Simulation summary

CeTiSb in P4/nmm by r²SCAN+rVV10 => unit cell volume (Z = 2) 150.9 Å³